Computed values

iPrBCl₂ at 100 °C was studied in B3LYP-D3(BJ), where its reaction energy (oxide surface) equals -0.64 eV.